Calculated properties

Compound  Space group  Theory  ρ × λ (worst axis) [×10⁻¹⁶ Ω m²]
h-ditungsten trinitride  -  r2SCAN+rVV10  39.8
Mg$_2$Ga$_2$Sn intermetallic  P4/mbm, no. 127  r²SCAN  10.7